DFT results

According to r2SCAN+rVV10, amorphous Hf60La26Ti14 oxide (remark: a learned potential made the glass) has a density of 7.857 g/cm³, a Young's modulus of 123.584 GPa, a mean coordination of the cations of 6.471, a mean bond length of 2.204 Å and a formation energy of -3.704 eV/atom.
At the r2SCAN+U+rVV10 level, CoWO₆C [Pc] shows a density of 5.47 g/cm³.
According to r²SCAN, SnIn₂CaN₄ [I4̄2m] has a density of 5.75 g/cm³, an energy above competing phases of 63 meV/atom and a cohesive energy of 3.96 eV/atom.
At the r²SCAN level, NiCo₃U₅ [P3m1] shows a density of 16.99 g/cm³, an energy above competing phases of 108 meV/atom, a cohesive energy of 5.22 eV/atom and a states at Fermi level of 1.00 per eV per atom.
At the r2SCAN+rVV10 level, amorphous Si₀.₅₈Mg₀.₄₂O₁.₅₈ (remark: a learned potential made the glass) shows a density of 2.69 g/cm³.
According to r²SCAN, ZnLaO₂ [P4/mmm] has a density of 7.07 g/cm³, an energy above competing phases of 332 meV/atom, a cohesive energy of 5.15 eV/atom and a states at Fermi level of 0.28 per eV per atom.
According to r2SCAN+rVV10, amorphous Te₀.₃₅Se₀.₃₁Ge₀.₂₆In₀.₀₈ (remark: a learned potential made the glass) has a density of 5.093 g/cm³, a Young's modulus of 21.261 GPa, a mean coordination of 2.837, a mean bond length of 2.592 Å and a formation energy of -0.133 eV/atom.
At the r²SCAN level, Ru₂FeLaSr₂O₉ [P3̄m1] shows a density of 6.512 g/cm³, a mean distance to the nearest neighbour of 2.120 Å, a lattice constant a of 5.568 Å, a lattice constant c of 6.802 Å, a mean distance from Fe to its 6 nearest neighbours of 1.979 Å and a mean distance from Ru to its 6 nearest neighbours of 1.961 Å.
At the HSE06 level, WCaS₄ [P2/c] shows a density of 4.395 g/cm³, a mean distance to the nearest neighbour of 2.380 Å, a lattice constant a of 6.358 Å, a lattice constant b of 6.721 Å, a lattice constant c of 6.390 Å and a β of the conventional cell of 102.9 °.
At the r2SCAN+rVV10 level, Ag4P3 [R-3] shows a density of 6.91 g/cm³, an energy above competing phases of 211 meV/atom and a cohesive energy of 3.15 eV/atom.
According to r²SCAN, Co₇Ge₂ [C2/m] has a density of 9.00 g/cm³, an energy above competing phases of 80 meV/atom, a cohesive energy of 4.50 eV/atom and a states at Fermi level of 0.72 per eV per atom.
According to r²SCAN, Ag2BeSiS4 [Pc] has a density of 4.11 g/cm³, an energy above competing phases of 6 meV/atom and a cohesive energy of 3.91 eV/atom.
According to r2SCAN+D4, TeS₂ [C2] has a density of 3.85 g/cm³ and an energy above competing phases of 55 meV/atom.
At the r2SCAN+rVV10 level, amorphous Ta55Al34Ba11 oxide (remark: a learned potential made the glass) shows a density of 6.153 g/cm³, a Young's modulus of 85.643 GPa, a mean coordination of the cations of 5.431, a mean bond length of 2.059 Å and a formation energy of -3.129 eV/atom.
According to r²SCAN, In₂Mn₆O₉ [P3̄1m] has a density of 5.87 g/cm³, an energy above competing phases of 84 meV/atom and a cohesive energy of 4.74 eV/atom.
At the r²SCAN level, Gd₈Nb₇O₃₂P [C2] shows a density of 6.72 g/cm³, an energy above competing phases of 17 meV/atom and a cohesive energy of 6.95 eV/atom.